DFT results

Task: estimate the r²SCAN result for elpasolite Cs2NaBiF6 (Fm-3m, no. 225).
Answer: magnetic moment 0.00 μB/formula unit

Task: estimate the HSE06 result for K2Ag3Au3Se4 (P-3m1, no. 164).
Answer: magnetic moment 0.00 μB/formula unit

Q: What does r²SCAN give for OsC3O3F2 (P31)?
A: The total magnetic moment is 0.00 μB per formula unit.

Task: estimate the r²SCAN result for LaHfSbO6 (P312, no. 149).
Answer: net magnetic moment 0.00 μB per formula unit

Q: What does BEEF-vdW give for MoIrCo2 (Ama2, no. 40) (remark: another spin order may be lower)?
A: The net moment per formula unit is 1.19 μB.

Task: estimate the PBE result for CrAu4 (I4/m) (remark: other calculations of this phase find no net moment).
Answer: total magnetic moment per formula unit 3.82 μB

Q: What does r²SCAN give for Ge2Te3 (P-31c, no. 163)?
A: The magnetic moment is 0.00 μB per formula unit.

Q: What does HSE06 give for Zn2TaN3 (P31m, no. 157)?
A: The total spin moment per formula unit is 0.00 μB.

Task: estimate the PBE result for Na3Ca2Ir3O12 (P-62m, no. 189).
Answer: magnetic moment per formula unit 1.32 μB

Task: estimate the PBE+U result for GdNiTl4 (Cmcm, no. 63) (remark: another spin order may be lower).
Answer: total spin moment 7.31 μB/formula unit

Task: estimate the LAK result for double perovskite Sr2CuWO6 (remark: other calculations of this phase find no net moment).
Answer: magnetic moment 1.00 μB/formula unit

Task: estimate the r²SCAN+D4 result for AgHgBr3 (Cmc2_1, no. 36).
Answer: total spin moment per formula unit 0.00 μB

Task: estimate the PBE result for CsBiSe2 (C2/c, no. 15).
Answer: total spin moment per formula unit 0.00 μB

Q: What does r²SCAN+rVV10 give for VReMoO8 (P3m1, no. 156) (remark: another spin order may be lower)?
A: The magnetic moment per formula unit is 2.00 μB.

Q: What does r²SCAN give for RuCo3Ag (R3m) (remark: another spin order may be lower)?
A: The total spin moment per formula unit is 6.32 μB.

Task: estimate the r²SCAN result for ScRu2Si2 (Pbcm, no. 57).
Answer: magnetic moment per formula unit 0.00 μB

Task: estimate the r²SCAN+rVV10 result for Th2N2Te (I4/mmm).
Answer: total magnetic moment 0.00 μB/formula unit

Task: estimate the HSE06 result for CrCdO6I (P-31c, no. 163) (remark: another spin order may be lower).
Answer: magnetic moment 3.00 μB per formula unit

Q: What does r²SCAN+U give for Mn2Ti3GeO12 (Cmm2, no. 35)?
A: The total magnetic moment per formula unit is 0.00 μB.

Q: What does r²SCAN+U give for FeTi2O5F (I4_1md, no. 109)?
A: The net magnetic moment is 0.00 μB per formula unit.

Task: estimate the PBEsol result for Tl3BaCdTa3O14 (R-3m, no. 166).
Answer: net magnetic moment 0.00 μB per formula unit

Task: estimate the r²SCAN result for SmPaP2 (R-3m) (remark: 4f moments left out).
Answer: total magnetic moment 0.00 μB/formula unit

Q: What does r²SCAN+rVV10 give for Y2MoRu3 (R-3m, no. 166) (remark: the magnetic order is undecided)?
A: The magnetic moment per formula unit is 0.75 μB.

Task: estimate the r²SCAN result for MnCo2Ni9 (P4/mmm, no. 123).
Answer: total magnetic moment per formula unit 14.23 μB

Task: estimate the MS0 result for Ni7Pd9 (I4/mmm) (remark: doubtful: a reported test of magnetic order or of stability may not show what is said of it; another spin order may be lower).
Answer: total magnetic moment 1.03 μB per formula unit

Task: estimate the r²SCAN result for Ba3CaSe4 (P-3m1).
Answer: total magnetic moment per formula unit 0.00 μB

Task: estimate the PBEsol result for HfVAu4 (P4/mmm, no. 123) (remark: other calculations of this phase find no net moment).
Answer: magnetic moment 1.57 μB per formula unit

Task: estimate the PBE+U result for Rb2Fe3ZrF12 (C2/m, no. 12) (remark: another spin order may be lower).
Answer: magnetic moment per formula unit 4.00 μB

Q: What does PBEsol give for Ti2Ag (I4/mmm, no. 139)?
A: The magnetic moment per formula unit is 0.00 μB.

Q: What does r²SCAN+D4 give for Nb2SeSCl2 (P3m1)?
A: The magnetic moment is 0.00 μB/formula unit.

Q: What does PBEsol give for Ta3VMn4Co8 (Pm-3m) (remark: another spin order may be lower)?
A: The net moment per formula unit is 23.04 μB.

Q: What does r²SCAN+U give for LiNi2O(PO4) (Cc, no. 9)?
A: The magnetic moment per formula unit is 0.00 μB.